Compound; Symmetry; Case; Theory; C_V/V [MJ/(m³ K)]
monoclinic GaAlP2O8; C2; 300 K; DFT-r2SCAN; 1.81
triclinic gold(II) sulfate; P-1; 300 K; r²SCAN+rVV10; 1.95
orthorhombic magnesium hydroxide fluoride; Pnma; 300 K; DFT-r2SCAN; 3.09